DFT results

crystal  symmetry  method  remark  result
Mg5PdAl  P4/mmm, #123  r2SCAN meta-GGA  -  unit-cell volume (7 atoms) 142.5 Å³
Cr3Pd  Pm-3n, #223  HSE06 hybrid DFT  -  unit-cell volume (Z = 2) 96.42 Å³; volume per atom 12.05 Å³
IrCuAl2  Cmme, #67  vdW-DF3-opt1  -  unit-cell volume (Z = 4) 212.9 Å³
RbBiCr4O14  P2_1/c, #14  r2SCAN meta-GGA  -  unit-cell volume (Z = 4) 1255 Å³
Ca3TlN  Pm-3m, #221  DFT (PBEsol)  -  unit-cell volume (5 atoms) 116.0 Å³
Cs4Au6S5  P31m, #157  PET-OMat-S+D3(BJ) (machine-learned potential)  -  unit-cell volume (15 atoms) 482.6 Å³
Cr2(SO4)3  R-3, #148  PBE+D3  D3 may have made this false  unit-cell volume (hexagonal axes, Z = 6) 1310 Å³; volume per atom 12.84 Å³
BiSc3In2N6  P3m1, #156  rev-vdW-DF2  -  unit-cell volume 152.4 Å³; number of formula units Z 1
Cu3Ti  Fm-3m, #225  DFT-LDA  -  unit-cell volume 192.1 Å³; number of atoms in the cell 16
UBi  Pm-3m  r²SCAN+rVV10  -  unit-cell volume (2 atoms) 56.02 Å³; volume per atom 28.01 Å³
Ca2H3Cl  P-3m1  r2SCAN meta-GGA  -  unit-cell volume (6 atoms) 84.11 Å³; volume per atom 14.02 Å³
Tm5Si3C  P6_3/mcm, #193  r2SCAN meta-GGA  -  unit-cell volume 374.9 Å³; number of formula units Z 2
Al8Se5S3  Pm, #6  PET-OMat-S+D3(BJ) (machine-learned potential)  -  unit-cell volume (16 atoms) 375.2 Å³
La3MoO6  C2, #5  r2SCAN meta-GGA  -  unit-cell volume (40 atoms) 667.2 Å³
Zr5VC6  C2/m, #12  r2SCAN meta-GGA  -  unit-cell volume 297.3 Å³; number of atoms in the cell 24
Ti2Pt  I4/mmm, #139  r2SCAN meta-GGA  -  unit-cell volume 95.16 Å³; number of atoms in the cell 6
Hf8V3CrIr4  Pm-3m, #221  PET-OMat-S (machine-learned potential)  -  unit-cell volume 275.6 Å³; number of atoms in the cell 16
Hf2MoPt  P4/mmm  AM05  -  unit-cell volume 69.92 Å³; number of atoms in the cell 4; volume per atom 17.48 Å³
Mg2CdZnO4  P4mm  RPBE  -  unit-cell volume 90.99 Å³; number of formula units Z 1; volume per atom 11.37 Å³
PdPt2Si4  R-3m, #166  r2SCAN meta-GGA  -  unit-cell volume (hexagonal axes, Z = 3) 334.5 Å³; volume per atom 15.93 Å³
ZnHg2Se3  P1, #1  PET-OMat-S+D3(BJ) (machine-learned potential)  -  unit-cell volume (Z = 2) 288.9 Å³
Sr3Ga2P4  C2/c, #15  r2SCAN meta-GGA  -  unit-cell volume 899.3 Å³; number of atoms in the cell 36
CoNi2Zn  P4/mmm, #123  PET-OMat-S (machine-learned potential)  -  unit-cell volume 45.74 Å³; number of formula units Z 1
FeSi-type PdGa  -  PET-OMat-S (machine-learned potential)  -  unit-cell volume (8 atoms) 122.1 Å³